Simulation summary

Formula & Symmetry & Functional & Bulk modulus B$_0$ [GPa] \\
\hline
Ag2InGaO4 & P-3m1 & r2SCAN+rVV10 & 144 \\